DFT results

rev-vdW-DF2 predicts that Ni$_3$Zn$_3$Al (R$\bar{3}$m) has a formation energy per atom of -0.29 eV per atom. r2SCAN+rVV10 gives the (010) facet of Ag$_2$InSbS$_4$ (Pmn2$_1$) (Ag$_2$S$_2$ termination above Sb, from the bulk band edges) a valence band maximum below the vacuum level of 5.85 eV. r2SCAN+D3(BJ) predicts that C2H6Br5SeTa (Cmc21) (at 4 GPa) (remark: without LO-TO splitting) has a highest Γ-point phonon frequency of 3207 1/cm. r2SCAN shifted to the HSE06 gap gives Zn$_2$GaPN$_4$ (I$\bar{4}$) an ordinary index n$_o$ at 589 nm (E ⊥ c) of 2.22 and a RI at 589 nm (along c) of 2.21. r2SCAN predicts that Sc$_2$Pt$_2$Ge$_3$ (Cmcm) has an unscreened free-electron (Drude) plasma energy of 2.39 eV, a smallest eigenvalue of the unscreened plasma frequency tensor of 1.78 eV, a lowest-energy plasmon of 17.28 eV, a solar absorptance of an opaque sample of 49 %, a luminous transmittance of a 10 nm thick film of 22 % and a hyperbolic bandwidth of 0.00 eV. r2SCAN gives SrNi$_2$P$_4$ (I4/mmm) a ρ$_{calc}$ of 4.62 g/cm³, a formation energy ΔE$_{cp}$ relative to the most competing phases of -26 meV per atom, a cohesive energy of 4.25 eV per atom and a density of states at the Fermi energy of 0.30 per eV per atom. HSE06 gives CsFeScF$_6$ (C2) a size of the largest magnetic moment inside any iron atomic sphere of 3.50 μ_B. r2SCAN predicts that Gd$_3$O$_3$N (R3m) has a shear modulus G of 58 GPa and a Young's modulus of 155 GPa.